h-boron nitride was studied in rev-vdW-DF2, where its net magnetic moment equals 0.00 μB per formula unit.
Within r2SCAN, V6MnCo [P4/mmm] is found to have a net magnetic moment of 1.39 μB per formula unit.
Rh7CuGe8 [Cm] was studied in r2SCAN, where its net magnetic moment equals 0.00 μB per formula unit.
LiMgOF [P-6m2, hexagonal] was studied in r2SCAN, where its net magnetic moment equals 0.00 μB per formula unit.
Within r2SCAN, MgZrAl2 [P4/mmm, tetragonal] is found to have a net magnetic moment of 0.00 μB per formula unit.
Cs4Ag2Ca2F11 [P4mm, tetragonal] was studied in HSE06, where its net magnetic moment equals 0.00 μB per formula unit.
Within r²SCAN+U, K4Cu3MgF12 [Cmmm] is found to have a net magnetic moment of 0.00 μB per formula unit.
CuMnS2 [P63/mmc, hexagonal] was studied in PBEsol (remark: another spin order may be lower), where its net magnetic moment equals 2.06 μB per formula unit.
Within r2SCAN, K4Mn5Fe3As8 [C222, orthorhombic] is found to have a net magnetic moment of 0.13 μB per formula unit.
HfGe2O6 [P42/mnm, tetragonal] was studied in HSE06, where its net magnetic moment equals 0.00 μB per formula unit.
Within HSEsol, NiV [Pm-3m, cubic] (remark: another spin order may be lower) is found to have a net magnetic moment of 3.0 μB per formula unit.
Within r²SCAN+D4, PH2F3 [Cmc21, orthorhombic] is found to have a net magnetic moment of 0.00 μB per formula unit.
Within OFR2, ZrVSe4 [P21] (remark: another spin order may be lower) is found to have a net magnetic moment of 1.03 μB per formula unit.
CaHg2O2 [R-3m, rhombohedral] was studied in r2SCAN, where its net magnetic moment equals 0.00 μB per formula unit.
Within r2SCAN, Ca4O3 [Pm-3m, cubic] is found to have a net magnetic moment of 0.00 μB per formula unit.
Within r²SCAN+rVV10, Pb8Te7I2 [C2/m, monoclinic] is found to have a net magnetic moment of 0.00 μB per formula unit.